Simulation summary

formula	symmetry	system	theory	remark	result
Ba2CaP2	P21/c, no. 14	-	r2SCAN+rVV10	-	volume per atom 33.1 Å^3/atom
CsCrBr3	C2/c, no. 15	-	r2SCAN+U+rVV10	-	distance between the nearest chromium and bromine atoms 2.56 Å; distance between the nearest cesium and bromine atoms 3.74 Å
HfV3Ga2N2	P3m1, no. 156	-	r2SCAN	-	volume per atom 12.7 Å^3/atom
CaAl2Si2	P63/mmc	As substituting for Si, 1 in 12	SOGGA	doubtful: it includes the strain energy of another functional's geometry	substitutional energy -0.86 eV
Rb4BeO3	P-1, no. 2	-	r2SCAN	-	electron effective mass along a direction 8° from [110] 0.43 mₑ; electron effective mass along a direction 20° from [1−10] 0.47 mₑ; electron effective mass along a direction 20° from [1−11] 0.51 mₑ
WAl	P-1, no. 2	-	PET-OMat-S (machine-learned potential)	-	volume per atom 15.5 Å^3/atom
Zr10CrSb4As	I422, no. 97	-	r2SCAN	-	11 component of the elastic stiffness tensor in Voigt notation 223 GPa; 12 component of the elastic stiffness tensor in Voigt notation 87.5 GPa; 13 component of the elastic stiffness tensor in Voigt notation 62.6 GPa; 33 component of the elastic stiffness tensor in Voigt notation 188 GPa; 44 component of the elastic stiffness tensor in Voigt notation 44.4 GPa; 66 component of the elastic stiffness tensor in Voigt notation 80.7 GPa
V8Rh	I4/mmm	Hf substituting for V (next to 8 V), 1 in 24	HSE06	-	D(E) averaged from about 0.4 eV below to about 0.4 eV above E_F 0.788 states/eV per atom
Y4Rh3Ag	P4/mmm, no. 123	-	r2SCAN	-	real part of the dielectric function at 633 nm -5.9; dielectric loss factor ε″ at 633 nm wavelength 8.7
MgPdO3	R3c, no. 161	(11-20) facet, O termination above 2 O, from the bulk band edges	r2SCAN	-	surface ionization potential 7.26 eV
InGaS3	P61, no. 169	under 1.5 GPa pressure	HSE06	-	ΔV/V -4.382 %
Li4Dy3ScS8	R-3m, no. 166	-	r2SCAN	-	energy separation between the two highest valence bands 0.01 eV
AgAu5Al2	Immm, no. 71	-	r2SCAN	-	mean Bader charge on silver atoms 0.14 e; mean Bader charge on gold atoms -0.72 e; mean Bader charge on aluminum atoms 1.74 e
Mg2Co3Ga	R-3m, no. 166	+1% (0001) biaxial strain	r2SCAN+rVV10	-	magnetic moment 0.70 Bohr magnetons per atom
FeNi9Si2	P4/mmm, no. 123	-	r2SCAN	-	shortest Ni–Ni distance 2.44 Å; distance between the nearest nickel and silicon atoms 2.45 Å; distance between the nearest iron and nickel atoms 2.47 Å
ErCu2Ge2	I4/mmm	-	r2SCAN	-	interband part of Im ε(ω) at a photon energy of 3 eV 13; interband part of Im ε(ω) at a photon energy of 5 eV 10
Nb2VReS8	Imm2, no. 44	-	rVV10	-	D(E) averaged from about 0.4 eV below to about 0.4 eV above E_F 0.411 states/eV per atom; Hill-averaged shear modulus G_H 28.08 GPa; polycrystalline Young's modulus (Hill) 71.99 GPa; ν_H 0.282
Sc2MgAg6	C2/m, no. 12	-	r2SCAN	-	shortest Ag–Ag distance 2.85 Å; distance between the nearest magnesium and silver atoms 2.86 Å; distance between the nearest scandium and silver atoms 2.88 Å
tetragonal CuBSe2(101)/tetragonal BaTiO3(110) interface	-	-	r2SCAN+rVV10	-	ideal work of separation 1.18 J/m2; d_min (film–substrate) 1.32 Å; potential step due to the interface dipole 1.85 eV
RhCuAuIn	Pmmm	-	r2SCAN	-	⟨ε_2^inter⟩ (800–2500 nm) 32
BaCaO2	Pnma, no. 62	-	r2SCAN	-	compression modulus 84 GPa
Ba2BiFeS5	Pnma, no. 62	-	r2SCAN+rVV10 shifted to the HSE06 gap	-	n_∞ 2.53; high-frequency dielectric constant 6.39; real part of the complex refractive index at 589 nm 2.78; static electronic birefringence 0.026; double refraction for 589 nm light 0.058; optical absorption edge at 1 μm⁻¹ (direct transitions only) 2.42 eV
SnV3Cl8	R-3m	-	r2SCAN+U+rVV10 shifted to the HSE06 gap	-	n_∞ 1.95; high-frequency dielectric constant 3.79; real part of the complex refractive index at 589 nm 2.00; static electronic birefringence 0.093; double refraction for 589 nm light 0.102; Abbe number V_d 24
wurtzite InP	-	O at the P position (O_P), in the growth regime where the defect forms most readily	r2SCAN+rVV10 with HSE06 band edges	-	formation energy with the Fermi level at midgap 1.56 eV
ScNi	Pm-3m	(211) surface, no spin	r2SCAN	-	surface energy 1.61 J/m2
BaZn2Ga6	P4/mmm, no. 123	-	r2SCAN	-	ρλ along the worst axis 40.1 ×10⁻¹⁶ Ω m²
RbInPo2	I4/mcm, no. 140	-	r2SCAN+rVV10	-	EFG tensor eigenvalue V_zz for Rb 3.65 ×10²¹ V/m²; asymmetry parameter of the electric field gradient at Rb 0.00; abs(C_Q) for Rb 11.8 MHz; Rb NQR frequency ν_NQR (highest line) 5.89 MHz; EFG tensor eigenvalue V_zz for In -1.66 ×10²¹ V/m²; asymmetry parameter of the electric field gradient at In 0.00
V6WMn2	C2/m, no. 12	-	r2SCAN	-	ρλ along the worst axis 11.5 ×10⁻¹⁶ Ω m²
Cd6HgSe7	R3m, no. 160	-	Stillinger-Weber (force field)	-	compression modulus 53 GPa
ScPaGe2O8	I-4m2, no. 119	-	r2SCAN shifted to the HSE06 gap + SOC	-	n_∞ 1.96; high-frequency dielectric constant 3.82; real part of the complex refractive index at 589 nm 1.99; static electronic birefringence 0.062; double refraction for 589 nm light 0.065; Abbe number V_d 35
VCrPt3	C2/c, no. 15	-	r2SCAN	-	distance between the nearest vanadium and platinum atoms 2.67 Å; distance between the nearest chromium and platinum atoms 2.68 Å; shortest Pt–Pt distance 2.71 Å
ZrFe4Ge2	Pnnm	-	r2SCAN	-	EFG tensor eigenvalue V_zz for Zr -5.53 ×10²¹ V/m²; asymmetry parameter of the electric field gradient at Zr 0.65; abs(C_Q) for Zr 23.6 MHz; Zr NQR frequency ν_NQR (highest line) 6.60 MHz; EFG tensor eigenvalue V_zz for Ge 2.01 ×10²¹ V/m²; asymmetry parameter of the electric field gradient at Ge 0.72